Calculated properties

| compound | space group | system | functional | result |
|---|---|---|---|---|
| orthorhombic In4P3Sb | Amm2 | (100) in-plane biaxial strain of -0.75% | SOGGA | energy relative to the unstrained cell 1.119 meV/atom; mean in-plane stress, positive in tension -0.867 GPa |
| AlBP2 | P3m1 | -1% uniaxial strain along [11-20] | PBEsol+D3(BJ) | energy relative to the unstrained cell 1.003 meV/atom; uniaxial stress, positive in tension -1.973 GPa |